First-principles data

According to DFT-PBEsol, ZnHfN2 (space group R-3m) has a lowest optical phonon frequency at Γ (imaginary shown as negative) of 91.08 1/cm, a direction-averaged optical dielectric constant of 7.936 and a direction-averaged n(0) of 2.817.
According to DFT-HSE06, fluorite titanium dioxide (space group Fm$\bar{3}$m) has a lowest optical phonon frequency at Γ (imaginary shown as negative) of 107.3 1/cm.
At the DFT-PBEsol level, Cs2SeCl4Br2 (space group I4/mmm) (-3% biaxial strain in the (001) plane) shows a lowest optical phonon frequency at Γ (imaginary shown as negative) of 38.51 1/cm, a direction-averaged optical dielectric constant of 3.944, a direction-averaged n(0) of 1.986 and a birefringence (n$_e$ − n$_o$) of 0.116.
According to DFT-PBEsol, ordered Si$_{0.4375}$Ge$_{0.5625}$ (space group P3m1) has a lowest optical phonon frequency at Γ (imaginary shown as negative) of 36.50 1/cm.
According to DFT-HSE06, MgNb$_2$Ni$_3$ (space group P4/mmm) has a lowest optical phonon frequency at Γ (imaginary shown as negative) of 95.15 1/cm.
At the DFT-PBEsol level, Rb$_2$AgRhH$_6$ (space group P$\bar{3}$m1) (under biaxial strain of -1.5% in the (0001) plane) shows a lowest optical phonon frequency at Γ (imaginary shown as negative) of 23.94 1/cm, a direction-averaged optical dielectric constant of 3.852, a direction-averaged n(0) of 1.963 and a birefringence (n$_e$ − n$_o$) of 0.481.
At the EAM (force field) level, Ti$_4$CuAl$_5$ (space group P$\bar{6}$m2) shows a lowest optical phonon frequency at Γ (imaginary shown as negative) of 29.17 1/cm.
At the PET-MAD-S 1.6 (machine-learned potential) level, YPb2 (space group Cmcm) (-1.5% biaxial strain in the (100) plane) shows a lowest optical phonon frequency at Γ (imaginary shown as negative) of 28.35 1/cm.